{"formula": "Cd2Si2As3P", "sg": "C2, no. 5", "xc": "HSE", "computed direct gap Eg^dir [eV]": 1.73, "computed band-gap energy (incl. SOC) [eV]": 1.70}
{"formula": "SrNi2(AsO4)2", "sg": "R-3, no. 148", "xc": "HSE", "computed band gap [eV]": 4.82}
{"formula": "KSmGeSe4", "sg": "P21, no. 4", "xc": "r2SCAN+rVV10 and r2SCAN", "wavenumber of the most intense infrared band [cm⁻¹]": 303, "IR intensity of the most intense mode [km/mol]": 166, "total integrated IR intensity [km/mol]": 1095, "highest infrared-active longitudinal optical mode frequency [cm⁻¹]": 317}
{"formula": "PbNiUO6", "sg": "P312", "xc": "r2SCAN+U", "me* (∥ ab) [mₑ]": 2.8, "electron effective mass along c [mₑ]": 1.1}
{"formula": "rhombohedral neodymium oxyfluoride", "xc": "r²SCAN", "elastic constant C11 [GPa]": 219, "elastic constant C12 [GPa]": 97.8, "elastic constant C13 [GPa]": 91.1, "elastic constant C33 [GPa]": 204, "elastic constant C44 [GPa]": 66.7, "elastic constant C14 [GPa]": 12.2}
{"formula": "Rb3Na2I5", "sg": "Immm, no. 71", "xc": "PET-OMat-S (machine-learned potential)", "B0 [GPa]": 11}
{"formula": "LiNiPdO4", "sg": "Imma, no. 74", "xc": "HSE", "max. abs. magnetic moment per Ni atom (within atomic spheres) [Bohr magnetons]": 0.90}
{"formula": "Cs2SrV4O12", "sg": "P4/mmm, no. 123", "xc": "r²SCAN", "E above hull [meV atom⁻¹]": 0.0, "cohesive energy per atom [eV per atom]": 5.64, "volumetric mass density [g/cm3]": 3.53}
{"formula": "amorphous ZrO2–La2O3–SiO2 (68.2 mol% ZrO2, 17.6 mol% La2O3, 14.1 mol% SiO2)", "xc": "r2SCAN+rVV10", "remark": "a learned potential made the glass; this method failed its lab check; its conductivities tend to be low", "thermal conductivity at 100 K from Allen-Feldman theory [W/(m·K)]": 0.417, "thermal conductivity at 150 K from Allen-Feldman theory [W/(m·K)]": 0.577, "thermal conductivity at 200 K from Allen-Feldman theory [W/(m·K)]": 0.690, "thermal conductivity at 250 K from Allen-Feldman theory [W/(m·K)]": 0.768, "thermal conductivity at 400 K from Allen-Feldman theory [W/(m·K)]": 0.888, "thermal conductivity at 500 K from Allen-Feldman theory [W/(m·K)]": 0.924}
{"formula": "F-43m GaSb(111)A on Pnma SrCaSn(001)", "xc": "r2SCAN+rVV10", "shortest interatomic distance across the interface [angstrom]": 2.68}
{"formula": "MnFeZn4", "sg": "Immm, no. 71", "case": "+1.12% shear deformation between [100] and [001]", "xc": "HISS", "magnetic moment [μB per atom]": 1.08}
{"formula": "Ca2VO4Cl", "sg": "Pbcm, no. 57", "case": "Ca-on-vanadium antisite (Ca_V)", "xc": "HSE", "charge-state transition level (3+/2+) referenced to the VBM [eV]": 1.16, "charge-state transition level (3+/2+) under the CBM [eV]": 3.77, "charge-state transition level (2+/+) referenced to the VBM [eV]": 1.45, "charge-state transition level (2+/+) under the CBM [eV]": 3.48, "charge-state transition level (+/0) referenced to the VBM [eV]": 1.87, "charge-state transition level (+/0) under the CBM [eV]": 3.06}
{"formula": "CaHf4(PO4)6", "sg": "R-3, no. 148", "xc": "r²SCAN", "rms thermal displacement of Ca atoms parallel to c at 298 K [angstrom]": 0.073, "rms displacement of Ca perpendicular to c at 298 K [angstrom]": 0.138, "rms thermal displacement of Hf atoms parallel to c at 298 K [angstrom]": 0.063, "rms displacement of Hf perpendicular to c at 298 K [angstrom]": 0.068, "rms thermal displacement of P atoms parallel to c at 298 K [angstrom]": 0.078, "rms displacement of P perpendicular to c at 298 K [angstrom]": 0.070}
{"formula": "HfW2O8", "sg": "P-3m1", "xc": "HSE06+BSE", "binding energy of the lowest Q = 0 exciton [eV]": 1.368, "energy of the lowest optically active exciton [eV]": 4.068, "BSE refractive index at 589 nm": 1.984}
{"formula": "Ba4AuI2Cl", "sg": "P2/m, no. 10", "xc": "r2SCAN+rVV10", "average volume per atom [Å³ per atom]": 39.0}
{"formula": "Na4Ce3PuS8", "sg": "R-3m, no. 166", "xc": "r²SCAN", "me* (DOS) [mₑ]": 16, "effective density of states in the conduction band at 300 K [cm⁻³]": 1.6e+21, "ΔE to next CB (same spin) [eV]": 0.05, "hole density-of-states effective mass [mₑ]": 18, "VB effective density of states at 300 K [cm⁻³]": 1.9e+21, "VB1–VB2 splitting in the spin channel of the VBM [eV]": 0.02}
{"formula": "MgHg3Se4", "sg": "P-43m, no. 215", "xc": "evGW0@r2SCAN", "computed band gap [eV]": 0.54}
{"formula": "C9H7P3", "sg": "P-1, no. 2", "xc": "HSE06+D3(BJ)", "computed band gap [eV]": 1.62}
{"formula": "Fe2Rh3Al", "sg": "Cmmm, no. 65", "xc": "r²SCAN", "μ0M [T]": 1.27, "DOS spin polarization at EF [%]": -69}
{"formula": "LaPt4Zn6", "sg": "P-6m2, no. 187", "xc": "r²SCAN", "worst-axis resistivity scaling figure of merit ρ0 × λ [×10⁻¹⁶ Ω m²]": 34.0}
{"formula": "Dy", "sg": "Im-3m", "xc": "r²SCAN", "plasma frequency [eV]": 4.76, "root-mean-square Fermi velocity [×10⁵ m/s]": 3.57, "ρ·λ [×10⁻¹⁶ Ω m²]": 8.36}
{"formula": "MgV2Pt9", "sg": "P4/mmm, no. 123", "xc": "r²SCAN", "size of the V NMR quadrupolar coupling CQ [MHz]": 3.63, "highest ν_NQR(V) [MHz]": 0.778}
{"formula": "LiTlO", "sg": "Pmmn, no. 59", "xc": "HSE", "computed direct gap Eg^dir [eV]": 1.60, "computed band-gap energy (incl. SOC) [eV]": 1.16, "computed smallest same-k valence-to-conduction gap with SOC [eV]": 1.57}
{"formula": "bismuth copper oxysulfide (102) surface", "sg": "P4/nmm, no. 129", "xc": "r²SCAN", "E_vac − E_VBM [eV]": 4.02}
{"formula": "VNiPt", "sg": "Pmmm, no. 47", "xc": "r²SCAN", "net spin magnetic moment including spin–orbit interaction [μB per formula unit]": 0.30}
{"formula": "Ag3AsSe4", "sg": "I-42m, no. 121", "xc": "r2SCANh", "formation energy per atom [eV per atom]": -0.13}
{"formula": "SnO(001) grown on Cu2ZnGeS4(001)", "xc": "r2SCAN+rVV10", "work per unit area to separate the interface into two free surfaces [J m-2]": 0.67, "shortest interatomic distance across the interface [angstrom]": 2.64, "potential step due to the interface dipole [eV]": -0.79}
{"formula": "YNiB2", "sg": "Amm2, no. 38", "case": "under uniaxial strain of +2.25% in the [100] direction", "xc": "GGA-PBEsol", "density of states within about 0.2 eV of the Fermi energy [states/eV per atom]": 0.659, "mean Fermi velocity ⟨vF⟩ [10⁵ m/s]": 2.559, "total energy per atom referenced to zero strain [meV atom⁻¹]": 3.406, "axial stress under uniaxial loading (tensile positive) [GPa]": 3.614}
{"formula": "SrHgO2", "sg": "R-3m, no. 166", "case": "temp. 300 K", "xc": "r²SCAN", "median mean free path of heat-carrying phonons [nm]": 85, "κ-weighted median phonon speed [km/s]": 2.2, "median phonon scattering time for heat-carrying modes [ps]": 39}
{"formula": "Pt2InAl", "sg": "P63/mmc, no. 194", "xc": "r²SCAN", "B0 [GPa]": 161}
{"formula": "Sr5Sn2As6", "sg": "Pbam, no. 55", "case": "temp. 600 K", "xc": "r2SCAN+rVV10", "median mean free path of heat-carrying phonons [nm]": 11, "κ-weighted median phonon speed [km/s]": 2.1, "median phonon scattering time for heat-carrying modes [ps]": 5.1}
{"formula": "W7Mo", "sg": "Im-3m", "case": "at 300 K", "xc": "r²SCAN", "size of cubic forces relative to harmonic forces in per cent for classical thermal motion": 8, "Γ_4ph as a percentage of Γ_total for heat-carrying phonons": 8}